Computed values

Q: What does PBE give for Au₃La₂SrTe₃ [P-62m]?
A: The cell volume is 267.3 Å³ and the number of formula units Z is 1.

Task: estimate the PET-MAD-S 1.6+D3(BJ) (machine-learned potential) result for BaSiCl₆ [Fm-3m].
Answer: cell volume (Z = 4) 1139 Å³

Task: estimate the r2SCAN+rVV10 result for hexagonal Pd₂As.
Answer: unit cell volume (Z = 3) 138.8 Å³

Q: What does PET-OMAD-S+D3(BJ) (machine-learned potential) give for CaC2-I [I4/mmm]?
A: The unit-cell volume (Z = 2) is 89.65 Å³.